Computed values

HSE06 + SOC gives electrons in tungsten molybdenum sulfide W2MoS6 (space group P3m1) a Seebeck coefficient α for a doping density of 1e+18/cm³ at 300 K of -491 μV/K, a Seebeck coefficient α for a doping density of 1e+19/cm³ at 300 K of -294 μV/K, a Seebeck coefficient α for a doping density of 1e+20/cm³ at 300 K of -109 μV/K and a Seebeck coefficient α for a doping density of 1e+21/cm³ at 300 K of -57 μV/K.

r2SCAN + SOC gives electrons in ordered CdSe0.5S0.5 (space group P-4m2) a Seebeck coefficient α for a doping density of 1e+18/cm³ at 300 K of -233 μV/K, a Seebeck coefficient α for a doping density of 1e+19/cm³ at 300 K of -82 μV/K and a Seebeck coefficient α for a doping density of 1e+20/cm³ at 300 K of -23 μV/K.

HSE06 + SOC gives holes in InTaO4 (space group Cmmm) a Seebeck coefficient α for a doping density of 1e+18/cm³ at 300 K of 577 μV/K, a Seebeck coefficient α for a doping density of 1e+19/cm³ at 300 K of 380 μV/K, a Seebeck coefficient α for a doping density of 1e+20/cm³ at 300 K of 192 μV/K and a Seebeck coefficient α for a doping density of 1e+21/cm³ at 300 K of 70 μV/K.

r2SCAN + SOC predicts that electrons in mercury cadmium telluride HgCd2Te3 (space group Cmc21) (remark: The undoped crystal's own electrons and holes change the coefficient by 10 μV/K or more up to 10¹⁸ per cm³ at 900 K, and the second set's often at heavier doping and lower temperature too. Those values hang on the gap, and on giving electrons and holes the same relaxation time. r2SCAN usually makes a gap too narrow. HSE06 gives these bands a gap of 0.76 eV) has a Seebeck coefficient α for a doping density of 1e+18/cm³ at 300 K of -142 μV/K and a Seebeck coefficient α for a doping density of 1e+19/cm³ at 300 K of -46 μV/K.

r2SCAN + SOC gives electrons in hafnium telluride HfTe5 (space group Cmcm) (remark: The undoped crystal's own electrons and holes change the coefficient by 10 μV/K or more up to 10¹⁹ per cm³ at 300 K, up to 10²⁰ at 600 K and up to 10²⁰ at 900 K, and the second set's often at heavier doping and lower temperature too. Those values hang on the gap, and on giving electrons and holes the same relaxation time. r2SCAN can close a real gap. HSE06 gives these bands a gap of 0.06 eV) a Seebeck coefficient α for a doping density of 1e+18/cm³ at 300 K of -90 μV/K, a Seebeck coefficient α for a doping density of 1e+19/cm³ at 300 K of -200 μV/K, a Seebeck coefficient α for a doping density of 1e+20/cm³ at 300 K of -194 μV/K and a Seebeck coefficient α for a doping density of 1e+21/cm³ at 300 K of -60 μV/K.

HSE06 + SOC gives electrons in SrTeSe2 (space group Pm) a Seebeck coefficient α for a doping density of 1e+18/cm³ at 300 K of -331 μV/K, a Seebeck coefficient α for a doping density of 1e+19/cm³ at 300 K of -158 μV/K, a Seebeck coefficient α for a doping density of 1e+20/cm³ at 300 K of -75 μV/K and a Seebeck coefficient α for a doping density of 1e+21/cm³ at 300 K of -32 μV/K.

HSE06 + SOC predicts that electrons in ordered Sr3Sb0.5P1.5 (space group P21/m) has a Seebeck coefficient α for a doping density of 1e+18/cm³ at 300 K of -310 μV/K, a Seebeck coefficient α for a doping density of 1e+19/cm³ at 300 K of -120 μV/K, a Seebeck coefficient α for a doping density of 1e+20/cm³ at 300 K of -71 μV/K and a Seebeck coefficient α for a doping density of 1e+21/cm³ at 300 K of -54 μV/K.

HSE06 + SOC gives electrons in Rb2LiPO4 (space group Cmc21) a Seebeck coefficient α for a doping density of 1e+18/cm³ at 300 K of -394 μV/K, a Seebeck coefficient α for a doping density of 1e+19/cm³ at 300 K of -204 μV/K and a Seebeck coefficient α for a doping density of 1e+20/cm³ at 300 K of -64 μV/K.

r2SCAN + SOC predicts that holes in α-SrCN2 has a Seebeck coefficient α for a doping density of 1e+18/cm³ at 300 K of 618 μV/K, a Seebeck coefficient α for a doping density of 1e+19/cm³ at 300 K of 420 μV/K, a Seebeck coefficient α for a doping density of 1e+20/cm³ at 300 K of 225 μV/K and a Seebeck coefficient α for a doping density of 1e+21/cm³ at 300 K of 99 μV/K.

r2SCAN + SOC predicts that holes in Zn2GeSiP4 (space group I-4) has a Seebeck coefficient α for a doping density of 1e+18/cm³ at 300 K of 507 μV/K, a Seebeck coefficient α for a doping density of 1e+19/cm³ at 300 K of 318 μV/K, a Seebeck coefficient α for a doping density of 1e+20/cm³ at 300 K of 159 μV/K and a Seebeck coefficient α for a doping density of 1e+21/cm³ at 300 K of 48 μV/K.

HSE06 + SOC predicts that holes in RhSiTe (space group P21/c) has a Seebeck coefficient α for a doping density of 1e+18/cm³ at 300 K of 547 μV/K, a Seebeck coefficient α for a doping density of 1e+19/cm³ at 300 K of 351 μV/K, a Seebeck coefficient α for a doping density of 1e+20/cm³ at 300 K of 172 μV/K and a Seebeck coefficient α for a doping density of 1e+21/cm³ at 300 K of 64 μV/K.

r2SCAN + SOC gives holes in α-SeO2 a Seebeck coefficient α for a doping density of 1e+18/cm³ at 300 K of 624 μV/K, a Seebeck coefficient α for a doping density of 1e+19/cm³ at 300 K of 427 μV/K, a Seebeck coefficient α for a doping density of 1e+20/cm³ at 300 K of 235 μV/K and a Seebeck coefficient α for a doping density of 1e+21/cm³ at 300 K of 82 μV/K.

HSE06 + SOC predicts that holes in gallium aluminum telluride GaAl2Te3 (space group C2/m) has a Seebeck coefficient α for a doping density of 1e+18/cm³ at 300 K of 505 μV/K, a Seebeck coefficient α for a doping density of 1e+19/cm³ at 300 K of 309 μV/K, a Seebeck coefficient α for a doping density of 1e+20/cm³ at 300 K of 130 μV/K and a Seebeck coefficient α for a doping density of 1e+21/cm³ at 300 K of 28 μV/K.

HSE06 + SOC gives electrons in Y2CrN4 (space group P21/m) a Seebeck coefficient α for a doping density of 1e+18/cm³ at 300 K of -590 μV/K, a Seebeck coefficient α for a doping density of 1e+19/cm³ at 300 K of -392 μV/K, a Seebeck coefficient α for a doping density of 1e+20/cm³ at 300 K of -197 μV/K and a Seebeck coefficient α for a doping density of 1e+21/cm³ at 300 K of -49 μV/K.

HSE06 + SOC predicts that holes in ZrP2S6 (space group P42/m) has a Seebeck coefficient α for a doping density of 1e+18/cm³ at 300 K of 618 μV/K, a Seebeck coefficient α for a doping density of 1e+19/cm³ at 300 K of 420 μV/K, a Seebeck coefficient α for a doping density of 1e+20/cm³ at 300 K of 225 μV/K and a Seebeck coefficient α for a doping density of 1e+21/cm³ at 300 K of 60 μV/K.

r2SCAN + SOC gives holes in rhodium selenide Rh2Se3 (space group Pbcn) (remark: The undoped crystal's own electrons and holes change the coefficient by 10 μV/K or more up to 10²⁰ per cm³ at 300 K, up to 10²⁰ at 600 K and up to 10²¹ at 900 K, and the second set's often at heavier doping and lower temperature too. Those values, of which some even have their sign reversed, hang on the overlap, and on giving electrons and holes the same relaxation time. r2SCAN can close a real gap. HSE06 gives these bands a gap of 0.20 eV) a Seebeck coefficient α for a doping density of 1e+18/cm³ at 300 K of -14 μV/K, a Seebeck coefficient α for a doping density of 1e+19/cm³ at 300 K of -12 μV/K, a Seebeck coefficient α for a doping density of 1e+20/cm³ at 300 K of 14 μV/K and a Seebeck coefficient α for a doping density of 1e+21/cm³ at 300 K of 53 μV/K.

r2SCAN + SOC predicts that electrons in BiSbTe3 (space group P2/m) (remark: The undoped crystal's own electrons and holes change the coefficient by 10 μV/K or more up to 10¹⁹ per cm³ at 300 K, up to 10¹⁹ at 600 K and up to 10²⁰ at 900 K, and the second set's often at heavier doping and lower temperature too. Those values, of which some even have their sign reversed, hang on the gap, and on giving electrons and holes the same relaxation time. r2SCAN usually makes a gap too narrow. HSE06 gives these bands a gap of 0.12 eV) has a Seebeck coefficient α for a doping density of 1e+19/cm³ at 300 K of -190 μV/K and a Seebeck coefficient α for a doping density of 1e+20/cm³ at 300 K of -56 μV/K.

HSE06 + SOC gives holes in trirutile-type Al2TeO6 a Seebeck coefficient α for a doping density of 1e+18/cm³ at 300 K of 528 μV/K, a Seebeck coefficient α for a doping density of 1e+19/cm³ at 300 K of 332 μV/K and a Seebeck coefficient α for a doping density of 1e+20/cm³ at 300 K of 151 μV/K.

HSE06 + SOC predicts that electrons in cubic Zn3N2 has a Seebeck coefficient α for a doping density of 1e+18/cm³ at 300 K of -201 μV/K and a Seebeck coefficient α for a doping density of 1e+19/cm³ at 300 K of -66 μV/K.

HSE06 + SOC predicts that electrons in MgZr(SO4)3 (space group R3c) has a Seebeck coefficient α for a doping density of 1e+18/cm³ at 300 K of -716 μV/K, a Seebeck coefficient α for a doping density of 1e+19/cm³ at 300 K of -518 μV/K, a Seebeck coefficient α for a doping density of 1e+20/cm³ at 300 K of -319 μV/K and a Seebeck coefficient α for a doping density of 1e+21/cm³ at 300 K of -115 μV/K.

r2SCAN + SOC predicts that holes in calcium palladium titanium oxide CaPd3Ti4O12 (space group Im-3) (remark: The undoped crystal's own electrons and holes change the coefficient by 10 μV/K or more up to 10¹⁹ per cm³ at 600 K and up to 10²⁰ at 900 K, and the second set's often at heavier doping and lower temperature too. Those values, of which some even have their sign reversed, hang on the gap, and on giving electrons and holes the same relaxation time. r2SCAN usually makes a gap too narrow. HSE06 gives these bands a gap of 2.12 eV; The holes are so heavy that they may hop rather than move in bands, which the calculation assumes) has a Seebeck coefficient α for a doping density of 1e+18/cm³ at 300 K of 762 μV/K, a Seebeck coefficient α for a doping density of 1e+19/cm³ at 300 K of 564 μV/K, a Seebeck coefficient α for a doping density of 1e+20/cm³ at 300 K of 366 μV/K and a Seebeck coefficient α for a doping density of 1e+21/cm³ at 300 K of 173 μV/K.

r2SCAN + SOC predicts that holes in Sr2ZnSbP (space group Cmc21) (remark: The undoped crystal's own electrons and holes change the coefficient by 10 μV/K or more up to 10¹⁸ per cm³ at 600 K and up to 10¹⁹ at 900 K, and the second set's often at heavier doping and lower temperature too. Those values hang on the gap, and on giving electrons and holes the same relaxation time. r2SCAN usually makes a gap too narrow. HSE06 gives these bands a gap of 0.62 eV) has a Seebeck coefficient α for a doping density of 1e+18/cm³ at 300 K of 347 μV/K, a Seebeck coefficient α for a doping density of 1e+19/cm³ at 300 K of 164 μV/K and a Seebeck coefficient α for a doping density of 1e+20/cm³ at 300 K of 49 μV/K.

HSE06 + SOC gives electrons in K2Mg(NH2)4 (space group P21/c) a Seebeck coefficient α for a doping density of 1e+18/cm³ at 300 K of -395 μV/K, a Seebeck coefficient α for a doping density of 1e+19/cm³ at 300 K of -205 μV/K and a Seebeck coefficient α for a doping density of 1e+20/cm³ at 300 K of -66 μV/K.

r2SCAN + SOC gives electrons in CaAu2GeSe4 (space group I222) a Seebeck coefficient α for a doping density of 1e+18/cm³ at 300 K of -449 μV/K, a Seebeck coefficient α for a doping density of 1e+19/cm³ at 300 K of -255 μV/K, a Seebeck coefficient α for a doping density of 1e+20/cm³ at 300 K of -94 μV/K and a Seebeck coefficient α for a doping density of 1e+21/cm³ at 300 K of -32 μV/K.

HSE06 + SOC predicts that electrons in Bi3CuS5 (space group C2/m) has a Seebeck coefficient α for a doping density of 1e+18/cm³ at 300 K of -457 μV/K, a Seebeck coefficient α for a doping density of 1e+19/cm³ at 300 K of -259 μV/K, a Seebeck coefficient α for a doping density of 1e+20/cm³ at 300 K of -73 μV/K and a Seebeck coefficient α for a doping density of 1e+21/cm³ at 300 K of -16 μV/K.

HSE06 + SOC gives electrons in Mg6Se5S (space group C2/m) a Seebeck coefficient α for a doping density of 1e+18/cm³ at 300 K of -435 μV/K, a Seebeck coefficient α for a doping density of 1e+19/cm³ at 300 K of -242 μV/K and a Seebeck coefficient α for a doping density of 1e+20/cm³ at 300 K of -85 μV/K.

r2SCAN + SOC gives holes in yttrium niobium nitride YNbN2 (space group P63/mmc) (remark: The undoped crystal's own electrons and holes change the coefficient by 10 μV/K or more up to 10¹⁸ per cm³ at 300 K, up to 10¹⁹ at 600 K and up to 10²⁰ at 900 K, and the second set's often at heavier doping and lower temperature too. Those values hang on the gap, and on giving electrons and holes the same relaxation time. r2SCAN usually makes a gap too narrow. HSE06 gives these bands a gap of 0.35 eV) a Seebeck coefficient α for a doping density of 1e+18/cm³ at 300 K of 112 μV/K, a Seebeck coefficient α for a doping density of 1e+19/cm³ at 300 K of 114 μV/K and a Seebeck coefficient α for a doping density of 1e+20/cm³ at 300 K of 37 μV/K.

r2SCAN + SOC gives electrons in Sr2CaPN (space group P4/mmm) (remark: The undoped crystal's own electrons and holes change the coefficient by 10 μV/K or more up to 10¹⁸ per cm³ at 900 K, and the second set's often at heavier doping and lower temperature too. Those values hang on the gap, and on giving electrons and holes the same relaxation time. r2SCAN usually makes a gap too narrow. HSE06 gives these bands a gap of 1.06 eV) a Seebeck coefficient α for a doping density of 1e+18/cm³ at 300 K of -318 μV/K, a Seebeck coefficient α for a doping density of 1e+19/cm³ at 300 K of -143 μV/K and a Seebeck coefficient α for a doping density of 1e+20/cm³ at 300 K of -53 μV/K.

HSE06 + SOC gives holes in lead gold iodide Pb2AuI7 (space group P-1) a Seebeck coefficient α for a doping density of 1e+18/cm³ at 300 K of 605 μV/K, a Seebeck coefficient α for a doping density of 1e+19/cm³ at 300 K of 407 μV/K, a Seebeck coefficient α for a doping density of 1e+20/cm³ at 300 K of 215 μV/K and a Seebeck coefficient α for a doping density of 1e+21/cm³ at 300 K of 79 μV/K.

r2SCAN + SOC gives holes in defect chalcopyrite MgGa2Se4 a Seebeck coefficient α for a doping density of 1e+18/cm³ at 300 K of 575 μV/K, a Seebeck coefficient α for a doping density of 1e+19/cm³ at 300 K of 378 μV/K, a Seebeck coefficient α for a doping density of 1e+20/cm³ at 300 K of 194 μV/K and a Seebeck coefficient α for a doping density of 1e+21/cm³ at 300 K of 69 μV/K.

HSE06 + SOC predicts that electrons in TaN (space group P-62m) has a Seebeck coefficient α for a doping density of 1e+18/cm³ at 300 K of -1 μV/K, a Seebeck coefficient α for a doping density of 1e+19/cm³ at 300 K of -1 μV/K, a Seebeck coefficient α for a doping density of 1e+20/cm³ at 300 K of -1 μV/K and a Seebeck coefficient α for a doping density of 1e+21/cm³ at 300 K of -1 μV/K.

HSE06 + SOC predicts that holes in magnesium zinc beryllium oxide MgZn2BeO4 (space group I-42m) has a Seebeck coefficient α for a doping density of 1e+18/cm³ at 300 K of 646 μV/K, a Seebeck coefficient α for a doping density of 1e+19/cm³ at 300 K of 448 μV/K, a Seebeck coefficient α for a doping density of 1e+20/cm³ at 300 K of 255 μV/K and a Seebeck coefficient α for a doping density of 1e+21/cm³ at 300 K of 103 μV/K.